tetragonal Al2CaZn2 (I4/mmm) by r2SCAN => (ρλ)_max (worst transport axis) 13.0 ×10⁻¹⁶ Ω m²
Tl3TiF6 (Immm) by HSE06 => max abs(m) in Ti atomic spheres 0.72 μB
tetragonal ordered W0.5Mo0.5Si2 (P4/mmm) by r2SCAN => abs. cross section per particle volume (small sphere in water, 400–700 nm) 3.1 μm²/μm³, abs. cross section per particle volume (small sphere in water, 700–1350 nm) 1.3 μm²/μm³
monoclinic BrCINPSr2 (Pm), lattice fixed to that of Ba2CPNIBr by PBEsol (remark: doubtful) => orientationally averaged effective hole mass (harmonic average) 1.793 m0